Calculated properties

Formula  Space group  Case  Method  Remark  Result  expt.
Cs₂Pr₂Te₆Th  #12  -  r2SCAN+rVV10  -  nearest neighbours (Th–Te) 3.14 Å; nearest neighbours (Pr–Te) 3.20 Å; nearest neighbours (Cs–Te) 3.81 Å  -
MgS2O7  P-1  N on O's site, site 2i at 0.22 0.52 0.86, in the growth that favours it most  r2SCAN with HSE06 band edges  -  formation energy with Fermi level at valence band top (charge 0) 3.04 eV; formation energy with Fermi level at valence band top (charge -1) 6.03 eV  -
Ga₂S₂Te  #109  N_S, in the growth regime where the defect forms most readily  r2SCAN+rVV10 with HSE06 band edges  further charges may be stable  formation energy with Fermi level in mid gap 1.50 eV  -
Ga₁₁Ti₅  #99  -  r2SCAN  -  absorption of a small sphere in water (400 to 700 nm) 9.5 μm²/μm³; absorption of a small sphere in water (700 to 1350 nm) 4.0 μm²/μm³  -
In₂Te  #164  -  HSE06+D3  -  theoretical band gap 0.00 eV  -
Ba5Cd2Sb4O2  C2/m  -  r2SCAN+rVV10  -  formation energy -1.56 eV/atom  -
La4Rh7As6  Im-3m  -  r2SCAN  -  unscreened plasma energy of free electrons 2.27 eV; lowest plasmon 15.83 eV; plasmonic quality −ε1/ε2 at 633 nm 0.11; sunlight absorbed by an opaque piece 48 %; daylight through a 10 nm film 34 %; mean interband ε2 from 800 to 2500 nm 37  -
Mo₂Zn  #164  -  r2SCAN  -  shear modulus 74.4 GPa; Young's modulus 200 GPa; Poisson ratio 0.34; density 9.43 g/cm³; hydrostatic bulk modulus 213 GPa; universal anisotropy index 2.3  -
Br₄ErGdH₂  #187  -  r2SCAN+rVV10 shifted to the HSE06 gap  -  refractive index at long wavelengths 2.03; electronic permittivity 4.13; refractive index at 589 nm 2.08; birefringence at long wavelengths 0.062; birefringence at 589 nm 0.072; Abbe number 32  -
GaMoO₆W  #7  -  HSE06  -  sizes of the largest moments within atomic spheres (Mo) 1.07 μB; sizes of the largest moments within atomic spheres (W) 0.43 μB  -
BiTaTi₂  #123  -  HSE06  -  elastic Debye temperature 330.4 K  -
antifluorite Rb2Te  Fm-3m  -  HSE06  -  theoretical band gap 2.66 eV  Rb2Te (phase not stated): band gap 3.3 eV